DFT results

Compound & Space group & Theory & Result \\
\hline
MgIn$_{4}$Sn & P$\bar{6}$m2 & DFT-r2SCAN & unit cell volume 153.1 Å³; number of formula units Z 1; volume per atom 25.51 Å³ \\
TiCuGe & Pnma & r²SCAN+rVV10 & unit cell volume 170.8 Å³; number of formula units Z 4 \\